Computed values

In2Pd15La2 (R-3m) by r²SCAN → density 10.39 g/cm³, energy above competing phases 105 meV/atom, cohesive energy 4.38 eV/atom, states at Fermi level 0.59 per eV per atom
Heusler MnNi2Sb (Fm-3m) by r²SCAN → density 8.91 g/cm³, energy above competing phases 109 meV/atom, cohesive energy 3.96 eV/atom, states at Fermi level 0.51 per eV per atom
AlBe2Ge2N5 (P-3m1) by r²SCAN → density 4.69 g/cm³, energy above competing phases 252 meV/atom, cohesive energy 4.97 eV/atom
AlNi2 (I4/mmm) by r²SCAN → density 7.100 g/cm³, mean distance to the nearest neighbour 2.431 Å, lattice constant a 2.792 Å, lattice constant c 8.664 Å, mean distance from the Ni site to its 13 nearest neighbours 2.587 Å